Calculated properties

r²SCAN+rVV10 gives NaMgInBr6 (P-31c, No. 163) a ΔHf of -1.41 eV per atom. r2SCAN predicts that delta-Pd2Al3 (P-3m1) (-1% biaxial strain in the (11-20) plane) has a min. optical phonon freq. at Γ (imag. as negative) of 148.9 cm⁻¹. r²SCAN+rVV10 gives BaY2S4 (Pnma) (at 300 K) a lattice thermal conductivity κL in the a direction of 2.6 W/mK, a lattice thermal conductivity along [010] of 5.2 W/mK and a phonon thermal conductivity parallel to c of 2.6 W/mK. r2SCAN gives PrGa4 (Imma, No. 74) (remark: 4f moments left out) a net magnetic moment μ of 0.00 μ_B/atom. r²SCAN+rVV10 gives BaZr2Bi2 (I4/mmm) a mean Ba Bader volume of 29.2 Å³, a mean Zr Bader volume of 21.6 Å³ and a mean Bi Bader volume of 41.9 Å³. r2SCAN predicts that Nb2Pd5Pt5 (C2/m, No. 12) has a ΔHf of -0.50 eV per atom. OFR2 gives TiCo2PtSi4 (Pm, No. 6) (remark: doubtful: it includes the strain energy of another functional's geometry) a ΔHf of -0.41 eV per atom. r2SCAN gives CsYCr2O8 (P-3m1, No. 164) a conduction-band effective mass parallel to the ab plane of 1.6 m_e and an electron effective mass along [001] of 4.3 m_e. In the lab, CaSnO3 (orthorhombic perovskite, Pnma) shows a band gap of 4.4 eV. HSE06 gives post-perovskite CaSnO3 a calculated E_gap of 4.32 eV. PBEsol gives RbK2ScBr6 (R3, No. 146) a volume of 36.8 Å³ per atom. r²SCAN+U predicts that Na4ZnCr3O8 (R-3m, No. 166) has a ΔHf of -2.09 eV per atom. r²SCAN+rVV10 with HSE06 band edges gives Fm-3m Au(100) on I-4 ZnGa2Se4(001) (remark: this method failed a lab check: a barrier's change between two metals on one substrate) an electron Schottky barrier of 1.49 eV and a hole Schottky barrier of 0.934 eV.